First-principles data

Sc<sub>2</sub>Ni<sub>2</sub>GeSi (P-6m2) was studied in r2SCAN, where its volume of the conventional unit cell equals 91.01 Å³, its number of formula units Z equals 1 and its volume per atom equals 15.17 Å³. Sr<sub>2</sub>Ag<sub>6</sub>AlGa<sub>3</sub> (P-6m2) was studied in r2SCAN, where its cell volume V equals 248.8 Å³, its number of atoms in the cell equals 12 and its volume per atom equals 20.73 Å³. TaTi<sub>3</sub>S<sub>8</sub> (P-3m1) was studied in LDA, where its volume of the conventional unit cell (12 atoms) equals 209.8 Å³. La<sub>2</sub>SnSb<sub>4</sub> (P-4m2) was studied in r2SCAN+rVV10, where its conventional cell volume equals 221.5 Å³ and its number of atoms in the cell equals 7. Be<sub>2</sub>SSe (P-4m2) was studied in r2SCAN, where its cell volume equals 63.26 Å³ and its number of formula units Z equals 1. Ta<sub>2</sub>W<sub>2</sub>Ru (Fmmm) was studied in r2SCAN, where its volume of the conventional unit cell equals 324.4 Å³ and its number of formula units Z equals 4. Ir<sub>3</sub>Ag<sub>2</sub>Cu<sub>2</sub> (I4mm) was studied in r2SCAN, where its cell volume equals 201.6 Å³ and its number of atoms in the cell equals 14. AgZn<sub>2</sub> (P6<sub>3</sub>/mmc) was studied in PET-OMAD-S (machine-learned potential), where its conventional cell volume (12 atoms) equals 176.3 Å³. ZrO2 (I4/m) was studied in r2SCAN, where its unit-cell volume (Z = 8) equals 390.0 Å³. Au<sub>2</sub>N<sub>4</sub>TeSe (P1) was studied in PET-OMat-S+D3(BJ) (machine-learned potential) (remark: doubtful: it relaxed to a cell whose proportions differ from the given one's by over 8%), where its unit cell volume equals 201.4 Å³ and its number of atoms in the cell equals 8. Within PET-OMat-S (machine-learned potential), Ba<sub>2</sub>Ca<sub>2</sub>AgAu<sub>3</sub>Bi<sub>4</sub> (Cm) is found to have a unit cell volume (24 atoms) of 727.5 Å³. Cr<sub>3</sub>N<sub>2</sub> (R-3m) was studied in PBEsol, where its unit-cell volume (hexagonal axes, Z = 3) equals 128.7 Å³. Within PET-OMat-S (machine-learned potential), corundum-type indium oxide (R-3c) is found to have a volume of the conventional unit cell (hexagonal axes) of 398.5 Å³ and a number of atoms in the cell of 30. Within r2SCAN, Co<sub>2</sub>IrP<sub>3</sub>I<sub>5</sub>F<sub>9</sub> (C2) is found to have a volume of the unit cell (Z = 4) of 2134 Å³. Within r2SCAN, Fe<sub>3</sub>Pd<sub>4</sub>Cu (P4/mmm) is found to have a cell volume (Z = 1) of 108.7 Å³ and a volume per atom of 13.59 Å³. Na<sub>4</sub>Au<sub>2</sub>PBi (Amm2) was studied in PBEsol+D3(BJ)-ATM+SOC, where its volume of the conventional unit cell (16 atoms) equals 353.6 Å³ and its volume per atom equals 22.10 Å³. Sr<sub>6</sub>Ca<sub>2</sub>Co<sub>3</sub>Fe<sub>5</sub>O<sub>24</sub> (P2) was studied in r2SCAN+U, where its unit cell volume equals 450.4 Å³ and its number of formula units Z equals 1. Within PBE+D3(BJ), GeSSe (P3m1) is found to have a unit cell volume of 62.39 Å³ and a number of atoms in the cell of 3. Within PBEsol, Hf<sub>3</sub>Co<sub>3</sub>GeSi<sub>2</sub> (P-6) is found to have a cell volume of 127.8 Å³, a number of formula units Z of 1 and a volume per atom of 14.20 Å³. Ti4MnInGaAl (Pmmm) was studied in r2SCAN, where its unit-cell volume (8 atoms) equals 134.4 Å³. CaAl<sub>2</sub>C<sub>2</sub> (P-3m1) was studied in r2SCAN+SOC, where its volume of the unit cell equals 64.81 Å³, its number of atoms in the cell equals 5 and its volume per atom equals 12.96 Å³. DyInS<sub>3</sub> (R32) was studied in r2SCAN+rVV10, where its unit cell volume (hexagonal axes, 30 atoms) equals 708.0 Å³. NiAgCu2 (P4mm) was studied in PBE, where its volume of the unit cell (4 atoms) equals 52.55 Å³. Within rev-vdW-DF2, NiSBr (Pmmn) is found to have a volume of the unit cell (Z = 2) of 119.7 Å³ and a volume per atom of 19.94 Å³. Within PBEsol, Zr<sub>2</sub>Si (dizirconium silicide) (I4/mcm) is found to have a cell volume (Z = 4) of 225.8 Å³. Within r2SCAN+rVV10, C18H7F5 (C2/c) is found to have a unit cell volume (120 atoms) of 1354 Å³ and a volume per atom of 11.28 Å³. Within r2SCAN, yavapaiite (potassium iron(III) sulfate) is found to have a volume of the unit cell (24 atoms) of 331.2 Å³ and a volume per atom of 13.80 Å³. Within PBE, UMn<sub>2</sub>P<sub>2</sub> (I4/mmm) is found to have a unit-cell volume of 139.5 Å³ and a number of formula units Z of 2. Within PBEsol, YTaO<sub>4</sub> (yttrium tantalate) (Cmc2<sub>1</sub>) is found to have a volume of the unit cell of 313.4 Å³ and a number of atoms in the cell of 24. FePtNi<sub>2</sub> (P2/m) was studied in PBE, where its conventional cell volume equals 50.28 Å³, its number of formula units Z equals 1 and its volume per atom equals 12.57 Å³. Within HSE06, PtF<sub>3</sub> (platinum trifluoride) (R-3c) (remark: doubtful: it relaxed to a cell whose proportions differ from the given one's by over 8%) is found to have a unit cell volume (hexagonal axes, Z = 6) of 371.2 Å³. Within SevenNet-0 (machine-learned potential), Zr<sub>3</sub>NbO<sub>8</sub> (R-3m) is found to have a unit cell volume (hexagonal axes, 36 atoms) of 403.2 Å³.